Simulation summary

| Compound | Symmetry | System | Theory | Remark | Result |
|---|---|---|---|---|---|
| La2Cu2O5 | C2/m | absolute temperature 600 K | r2SCAN meta-GGA | - | phonon thermal conductivity 2.7 W/mK; lattice thermal conductivity without isotope scattering 2.7 W/mK; lattice thermal conductivity at a crystallite size of 100 nm 2.1 W/mK; lattice contribution to the thermal diffusivity 0.95 mm²/s; volumetric specific heat at constant volume 2.81 MJ/(m³ K); anharmonic linewidth/frequency (heat-capacity-weighted, %) 6.5 |
| Sr2CaO3 | Fddd | absolute temperature 600 K | r2SCAN meta-GGA | - | phonon thermal conductivity along the a axis 3.1 W/mK; phonon thermal conductivity along b 3.3 W/mK; lattice thermal conductivity along the c axis 3.0 W/mK |
| pseudolyonsite (copper(II) orthovanadate) | - | absolute temperature 600 K | r2SCAN meta-GGA | - | phonon thermal conductivity 3.0 W/mK; lattice thermal conductivity without isotope scattering 3.0 W/mK; lattice thermal conductivity at a crystallite size of 100 nm 2.4 W/mK; lattice contribution to the thermal diffusivity 0.90 mm²/s; volumetric specific heat at constant volume 3.30 MJ/(m³ K); anharmonic linewidth/frequency (heat-capacity-weighted, %) 4.7 |
| ferroelectric RbH2PO4 | Fdd2 | at 300 K | r2SCAN meta-GGA | - | phonon thermal conductivity along the a axis 1.9 W/mK; phonon thermal conductivity along b 1.6 W/mK; lattice thermal conductivity along the c axis 1.5 W/mK |
| InGa4Sb5 | R3m | at 600 K | r2SCAN+rVV10 | - | phonon thermal conductivity along the a axis 6.9 W/mK; phonon thermal conductivity along b 6.9 W/mK; lattice thermal conductivity along the c axis 4.8 W/mK |
| MgTiRhAl | F-43m | absolute temperature 600 K | r2SCAN meta-GGA | - | phonon thermal conductivity 5.7 W/mK; lattice thermal conductivity without isotope scattering 5.7 W/mK; lattice thermal conductivity at a crystallite size of 100 nm 4.5 W/mK; lattice contribution to the thermal diffusivity 2.1 mm²/s; volumetric specific heat at constant volume 2.66 MJ/(m³ K); anharmonic linewidth/frequency (heat-capacity-weighted, %) 2.1 |
| BaEr2NiO5 | Immm | absolute temperature 300 K | r2SCAN+U | - | phonon thermal conductivity along the a axis 4.0 W/mK; phonon thermal conductivity along b 3.8 W/mK; lattice thermal conductivity along the c axis 2.9 W/mK |
| In2TeS2 | I41md | at 300 K | r2SCAN+rVV10 | - | phonon thermal conductivity 1.8 W/mK; lattice thermal conductivity without isotope scattering 1.8 W/mK; lattice thermal conductivity at a crystallite size of 100 nm 1.1 W/mK; lattice contribution to the thermal diffusivity 1.4 mm²/s; volumetric specific heat at constant volume 1.24 MJ/(m³ K); anharmonic linewidth/frequency (heat-capacity-weighted, %) 1.9 |
| Bi3InMo2O12 | C2/c | absolute temperature 600 K | r2SCAN meta-GGA | - | phonon thermal conductivity 1.1 W/mK; lattice thermal conductivity without isotope scattering 1.1 W/mK; lattice thermal conductivity at a crystallite size of 100 nm 1.0 W/mK; lattice contribution to the thermal diffusivity 0.39 mm²/s; volumetric specific heat at constant volume 2.69 MJ/(m³ K); anharmonic linewidth/frequency (heat-capacity-weighted, %) 7.2 |
| Cs2LiLa(BO3)2 | Pbcm | absolute temperature 300 K | r2SCAN meta-GGA | - | phonon thermal conductivity along the a axis 0.71 W/mK; phonon thermal conductivity along b 0.90 W/mK; lattice thermal conductivity along the c axis 1.2 W/mK |
| CaNi2O4 | P2/c | absolute temperature 600 K | r2SCAN+U | - | phonon thermal conductivity 4.0 W/mK; lattice thermal conductivity without isotope scattering 4.0 W/mK; lattice thermal conductivity at a crystallite size of 100 nm 3.4 W/mK; lattice contribution to the thermal diffusivity 1.2 mm²/s; volumetric specific heat at constant volume 3.44 MJ/(m³ K); anharmonic linewidth/frequency (heat-capacity-weighted, %) 4.3 |
| samarium chromite (SmCrO3) | Pnma | absolute temperature 600 K | r2SCAN+U | - | phonon thermal conductivity along the a axis 4.3 W/mK; phonon thermal conductivity along b 4.6 W/mK; lattice thermal conductivity along the c axis 4.6 W/mK |
| NiPd3S4 | P42/m | absolute temperature 300 K | r2SCAN meta-GGA | - | phonon thermal conductivity 22 W/mK; lattice thermal conductivity without isotope scattering 23 W/mK; lattice thermal conductivity at a crystallite size of 100 nm 8.9 W/mK; lattice contribution to the thermal diffusivity 10 mm²/s; volumetric specific heat at constant volume 2.17 MJ/(m³ K); anharmonic linewidth/frequency (heat-capacity-weighted, %) 0.39 |
| BaCu2F7 | C2/c | absolute temperature 300 K | r2SCAN meta-GGA | metallic, and in good metals electrons carry most of the heat; the lattice part leaves out scattering by electrons, so may be too high | phonon thermal conductivity along the a axis 2.1 W/mK; phonon thermal conductivity along b 1.9 W/mK; lattice thermal conductivity along the c axis 1.8 W/mK |
| LiCaN | Pnma | at 300 K | r2SCAN meta-GGA | - | phonon thermal conductivity 9.0 W/mK; lattice thermal conductivity without isotope scattering 9.2 W/mK; lattice thermal conductivity at a crystallite size of 100 nm 6.6 W/mK; lattice contribution to the thermal diffusivity 3.9 mm²/s; volumetric specific heat at constant volume 2.32 MJ/(m³ K); anharmonic linewidth/frequency (heat-capacity-weighted, %) 2.0 |
| beta-PrZnPO | R-3m | at 600 K | r2SCAN meta-GGA | - | phonon thermal conductivity 4.6 W/mK; lattice thermal conductivity without isotope scattering 4.6 W/mK; lattice thermal conductivity at a crystallite size of 100 nm 3.0 W/mK; lattice contribution to the thermal diffusivity 2.1 mm²/s; volumetric specific heat at constant volume 2.21 MJ/(m³ K); anharmonic linewidth/frequency (heat-capacity-weighted, %) 4.0 |